Simulation summary

Task: estimate the MACE-MPA-0 (machine-learned potential) result for Mg$_2$Cd$_2$SSe$_3$ (P3m1, No. 156).
Answer: cell volume (8 atoms) 221.9 Å³

Task: estimate the r2SCAN+rVV10 result for Ca$_{15}$GeSi$_{16}$N$_{32}$ (P1, No. 1).
Answer: unit cell volume (Z = 1) 782.7 Å³ and volume per atom 12.23 Å³

Task: estimate the HSE06+D3(BJ) result for Hf$_3$Te$_2$ (hafnium telluride) (I4/mmm, No. 139).
Answer: unit cell volume (10 atoms) 228.7 Å³

Q: What does PBE give for Hf5ZrAl2N2 (Cm)?
A: The unit cell volume is 339.9 Å³, the number of atoms in the cell is 20 and the volume per atom is 16.99 Å³.

Q: What does r²SCAN give for intermetallic Mg$_5$Pd$_4$Zn (P4/mmm, No. 123)?
A: The cell volume is 159.9 Å³ and the number of formula units Z is 1.

Q: What does SevenNet-l3i5 (machine-learned potential) give for LiMg2Ag (Fm-3m)?
A: The unit cell volume (16 atoms) is 299.0 Å³.

Task: estimate the r2SCAN+rVV10 result for intermetallic RbCu$_2$In$_9$ (P6/mmm, No. 191).
Answer: volume of the conventional unit cell (12 atoms) 301.1 Å³ and volume per atom 25.09 Å³

Q: What does PBEsol give for BaSrTe$_2$ (barium strontium telluride) (R$\bar{3}$m, No. 166)?
A: The cell volume V (hexagonal axes) is 467.2 Å³ and the number of formula units Z is 3.

Q: What does r²SCAN give for intermetallic Mg$_5$ScPd$_3$Zn$_3$ (Imm2, No. 44)?
A: The unit-cell volume (Z = 2) is 401.4 Å³ and the volume per atom is 16.72 Å³.

Q: What does PET-OMAD-S (machine-learned potential) give for intermetallic CdIn$_2$ (C2/m, No. 12) (remark: doubtful: it relaxed to a cell whose proportions differ from the given one's by over 8%)?
A: The unit cell volume is 145.3 Å³ and the number of formula units Z is 2.

Q: What does PBEsol give for B2 TiRu (Pm-3m)?
A: The cell volume V (2 atoms) is 28.23 Å³ and the volume per atom is 14.12 Å³.

Task: estimate the r2SCAN+rVV10 result for CuNb$_2$F$_{14}$ (copper niobium fluoride) (C2, No. 5).
Answer: volume of the unit cell 490.6 Å³ and number of atoms in the cell 34